[r2SCAN+rVV10, harmonic] Cd1 Fr2 Po4 Sn1 [C2]: upper-to-lower edge frequency ratio of the lowest phonon band gap (r2SCAN, 1 if no gap) = 1.24, zero-point vibrational energy (ZPVE) from the r2SCAN meta-GGA = 12.4 meV/atom, lattice vibrational entropy (r2SCAN, T = 298 K) = 472.8 J/(mol K)
[r2SCAN, harmonic] NaSr3SbO6 [R-3c], element: Sb: upper-to-lower edge frequency ratio of the lowest phonon band gap (r2SCAN, 1 if no gap) = 1.04, zero-point vibrational energy (ZPVE) from the r2SCAN meta-GGA = 54.7 meV/atom, lattice vibrational entropy (r2SCAN, T = 298 K) = 252 J/(mol K), mean vibration frequency of antimony atoms with the r²SCAN meta-GGA = 244 cm⁻¹, Sb-sublattice mean force constant at the r2SCAN level = 591 N/m, r2SCAN rms vibrational amplitude of Sb per Cartesian direction at 0 K = 0.0288 angstrom
[r2SCAN, harmonic] Cs1 La1 O2 [P6_3/mmc]: upper-to-lower edge frequency ratio of the lowest phonon band gap (r2SCAN, 1 if no gap) = 1, zero-point vibrational energy (ZPVE) from the r2SCAN meta-GGA = 35.6 meV/atom, lattice vibrational entropy (r2SCAN, T = 298 K) = 132.8 J/(mol K)
[r2SCAN+rVV10, harmonic] scandium oxychloride (ScOCl) [P4/nmm]: upper-to-lower edge frequency ratio of the lowest phonon band gap (r2SCAN, 1 if no gap) = 1, zero-point vibrational energy (ZPVE) from the r2SCAN meta-GGA = 56.1 meV/atom, lattice vibrational entropy (r2SCAN, T = 298 K) = 71.1 J/(mol K)
[r2SCAN, harmonic] α-Rh2As: upper-to-lower edge frequency ratio of the lowest phonon band gap (r2SCAN, 1 if no gap) = 1.08, zero-point vibrational energy (ZPVE) from the r2SCAN meta-GGA = 34.0 meV/atom, lattice vibrational entropy (r2SCAN, T = 298 K) = 91.8 J/(mol K)
[r2SCAN, harmonic] Hf2IrCuSn2 [I-42d], element: Sn: upper-to-lower edge frequency ratio of the lowest phonon band gap (r2SCAN, 1 if no gap) = 1, zero-point vibrational energy (ZPVE) from the r2SCAN meta-GGA = 26.9 meV/atom, lattice vibrational entropy (r2SCAN, T = 298 K) = 215.4 J/(mol K), mean vibration frequency of tin atoms with the r²SCAN meta-GGA = 148 cm⁻¹, Sn-sublattice mean force constant at the r2SCAN level = 164 N/m, r2SCAN rms vibrational amplitude of Sn per Cartesian direction at 0 K = 0.0328 angstrom
[r2SCAN, harmonic] Nb1 Tc1 [Pm-3m]: upper-to-lower edge frequency ratio of the lowest phonon band gap (r2SCAN, 1 if no gap) = 1, zero-point vibrational energy (ZPVE) from the r2SCAN meta-GGA = 36.3 meV/atom, lattice vibrational entropy (r2SCAN, T = 298 K) = 56.2 J/(mol K)
[r2SCAN, harmonic] Ge1 Hf3 O8 [I-42m]: upper-to-lower edge frequency ratio of the lowest phonon band gap (r2SCAN, 1 if no gap) = 1.01, zero-point vibrational energy (ZPVE) from the r2SCAN meta-GGA = 71.9 meV/atom, lattice vibrational entropy (r2SCAN, T = 298 K) = 223 J/(mol K)
[r2SCAN, harmonic] YbHgSn [P63mc], element: Hg: upper-to-lower edge frequency ratio of the lowest phonon band gap (r2SCAN, 1 if no gap) = 1.11, zero-point vibrational energy (ZPVE) from the r2SCAN meta-GGA = 15.7 meV/atom, lattice vibrational entropy (r2SCAN, T = 298 K) = 151.5 J/(mol K), mean vibration frequency of mercury atoms with the r²SCAN meta-GGA = 70 cm⁻¹, Hg-sublattice mean force constant at the r2SCAN level = 73 N/m, r2SCAN rms vibrational amplitude of Hg per Cartesian direction at 0 K = 0.0396 angstrom
[r2SCAN+rVV10, harmonic] thorium nitride iodide (ThNI) [P4/nmm]: upper-to-lower edge frequency ratio of the lowest phonon band gap (r2SCAN, 1 if no gap) = 1.76, zero-point vibrational energy (ZPVE) from the r2SCAN meta-GGA = 41.8 meV/atom, lattice vibrational entropy (r2SCAN, T = 298 K) = 101.4 J/(mol K), CV(298 K) from r2SCAN harmonic phonons = 65.1 J/(mol K)
[r2SCAN+D4, harmonic] Au1 Cl2 Li1 [R-3m]: upper-to-lower edge frequency ratio of the lowest phonon band gap (r2SCAN, 1 if no gap) = 1.14, zero-point vibrational energy (ZPVE) from the r2SCAN meta-GGA = 33.5 meV/atom, lattice vibrational entropy (r2SCAN, T = 298 K) = 148.4 J/(mol K), CV(298 K) from r2SCAN harmonic phonons = 92.0 J/(mol K)
[r2SCAN, harmonic] Ba1 H1 Rb3 Te2 [I4mm], element: Ba: upper-to-lower edge frequency ratio of the lowest phonon band gap (r2SCAN, 1 if no gap) = 5.5, zero-point vibrational energy (ZPVE) from the r2SCAN meta-GGA = 30.5 meV/atom, lattice vibrational entropy (r2SCAN, T = 298 K) = 327.6 J/(mol K), CV(298 K) from r2SCAN harmonic phonons = 157.5 J/(mol K), mean vibration frequency of barium atoms with the r²SCAN meta-GGA = 63 cm⁻¹, r2SCAN rms vibrational amplitude of Ba per Cartesian direction at 298 K = 0.151 angstrom